Calculated properties

SnGeO₄ (space group I4₁/amd) by r2SCAN+rVV10 -> ρ 6.24 g/cm3, energy relative to competing phases 160 meV atom⁻¹, E_coh 4.92 eV atom⁻¹
AgPH₂Se₂ (space group C2/m) by r2SCAN+rVV10 -> electric field gradient Vzz at Ag 5.90 ×10²¹ V/m², asymmetry parameter η of the Ag EFG tensor 0.21, electric field gradient Vzz at P 2.52 ×10²¹ V/m², asymmetry parameter η of the P EFG tensor 0.66, electric field gradient Vzz at H 1.61 ×10²¹ V/m², asymmetry parameter η of the H EFG tensor 0.02